NiCu2Si(100) [I-4m2, No. 119], 3.6 Å film
functional: HSE06
remark: doubtful
density of states within about 0.2 eV of the Fermi level: 0.280 states/eV per atom

CrWP8 [C2]
functional: vdW-DF2
density of states within about 0.2 eV of the Fermi level: 0.147 states/eV per atom